DFT results

Ag4SnTe4 (I-42m) by PET-OMat-S (machine-learned potential) => average volume per atom 31 Å³/atom
ZnAl2TeSe3 (P1) by r²SCAN and r²SCAN+rVV10 => static ε<sub>r</sub> 9
Ta<sub>3</sub>GeC (Cmcm, No. 63) by r2SCAN => average volume per atom 15 Å³/atom
ordered Ga<sub>0.4</sub>Al<sub>0.6</sub>As<sub>0.2</sub>Sb<sub>0.8</sub> (Cm, No. 8) by PBEsol+D3(BJ) (remark: doubtful: it includes the strain energy of another functional's geometry) => E<sub>f</sub> -0.1 eV/atom
Zn<sub>2</sub>Ga<sub>10</sub>Sn (Fmmm, No. 69) by r2SCAN => principal EFG component V<sub>zz</sub> at the Zn site -4.35 ×10²¹ V/m², (V<sub>xx</sub> − V<sub>yy</sub>)/V<sub>zz</sub> at the Zn site 0.14, Zn quadrupolar coupling constant C<sub>Q</sub> (absolute value) 12.8 MHz, position of the highest-frequency peak in the zinc NQR spectrum 3.83 MHz
C2/m AlNbO4(001) on Fm-3m SrF2(111) by r²SCAN+rVV10 with HSE06 band edges => valence band offset (AlNbO<sub>4</sub> relative to SrF<sub>2</sub>) 1.82 eV, conduction band offset (AlNbO<sub>4</sub> relative to SrF<sub>2</sub>) -2.13 eV
MgNb<sub>2</sub>S<sub>4</sub> (Pnnm, No. 58), (100) slab, terminated by 2 S over MgNb<sub>2</sub> by r2SCAN => surface energy γ 1.6 J/m^2
FeIn2S4 (I-42m), (101) surface, 14.8 Å film by PBEsol => magnetization M 0.6 μ_B/atom